| Compound | Method | Remark | Kubo–Greenwood electrical resistivity at 300 K [μΩ cm] |
|---|---|---|---|
| Ni0.44Ti0.27Al0.19P0.1 metallic glass | DFT (r2SCAN) | a learned potential made the glass; some cells are partly ordered | 200 |